formula  symmetry  method  unit cell volume (16 atoms) [Å³]
LiMgIrSn  F-43m  PBEsol  256.5